SrRh12Si6 [R-3m] by r²SCAN => bulk resistivity times mean free path along the axis where the product is largest 18.6 ×10⁻¹⁶ Ω m²
KNa4Cl5 [No. 166] by r²SCAN => minimum optical phonon frequency ω_min at the Γ point (imaginary modes negative) 56.32 cm⁻¹
Pd4CuAl [No. 65] by r²SCAN => mean atomic volume 14.0 Å3/atom
BiRhSbO6 [No. 163] by r²SCAN => mean atomic volume 13.1 Å3/atom
Cs2LiBiBr6 [No. 225] by r2SCAN shifted to the HSE06 gap + SOC => long-wavelength refractive index 2.03, ε_inf 4.11, RI at 589 nm 2.16, reciprocal dispersive power 8.7, optical absorption edge at 1 μm⁻¹ (direct transitions only) 3.13 eV, calculated blueshift of the absorption onset from the bandgap 0.39 eV
MgCu4Bi [No. 216] by r²SCAN => density of states at the Fermi level with spin-orbit coupling 0.29 per eV per atom
KLi2Sc3S6 [C2/m] by HSE06 => calculated electronic band gap 2.68 eV
C16H6O10Ti2 [No. 98], temperature: 300 K by r2SCAN+rVV10 => phononic part of the thermal conductivity 1.1 W/m-K, lattice thermal conductivity without isotope scattering 1.1 W/m-K, isochoric heat capacity Cv 0.93 MJ/(m³ K)